Simulation summary

BiSnCsBr6 (P-31c)
functional: PET-OMAD-S+D3(BJ) (machine-learned potential)
remark: doubtful: it relaxed to a cell whose proportions differ from the given one's by over 8%
unit-cell volume: 691.6 Å³
number of atoms in the cell: 18

BiSbTe3 (C2/m)
functional: LDA
cell volume (20 atoms): 662.1 Å³

Zn3Pb3Se5Te (P3m1)
functional: r2SCAN-L
unit cell volume: 374.2 Å³
number of formula units Z: 1

WSSe (Cm)
functional: vdW-DF-cx
volume of the conventional unit cell: 229.8 Å³
number of formula units Z: 4

Ga3Ge2 (R-3m)
functional: optB88-vdW
unit-cell volume (hexagonal axes): 308.1 Å³
number of formula units Z: 3
volume per atom: 20.54 Å³

LiAu2ZnAl (P3m1)
functional: r2SCAN-L
unit cell volume: 86.21 Å³
number of formula units Z: 1

Zn2MgO3 (P3m1)
functional: PBEsol
unit-cell volume (Z = 1): 71.12 Å³
volume per atom: 11.85 Å³

La2RhPdB2N2 (C2)
functional: PBEsol
remark: doubtful: it relaxed to a cell whose proportions differ from the given one's by over 8%
volume of the conventional unit cell: 665.8 Å³
number of atoms in the cell: 48

AgTi5 (Cmmm)
functional: r2SCAN+rVV10
unit cell volume (Z = 2): 203.9 Å³

InAs (Pa-3)
functional: PET-OMat-S (machine-learned potential)
cell volume V: 431.3 Å³
number of atoms in the cell: 16

Li3In2 (R-3m)
functional: r²SCAN
conventional cell volume (hexagonal axes): 282.3 Å³
number of formula units Z: 3

AgLi6F12 (R-3)
functional: r²SCAN
unit-cell volume (hexagonal axes, 57 atoms): 589.4 Å³
volume per atom: 10.34 Å³

Mo3ReS8 (Pmm2)
functional: vdW-DF-C09
volume of the conventional unit cell (12 atoms): 206.0 Å³

Ti2ZrS3Se3 (P3m1)
functional: HSE06+D3(BJ)
unit cell volume (Z = 1): 181.2 Å³

scheelite-type VScO4
functional: PBEsol
unit-cell volume: 247.7 Å³
number of atoms in the cell: 24

NaCl-type AgCl
functional: PBE
cell volume V: 179.1 Å³
number of atoms in the cell: 8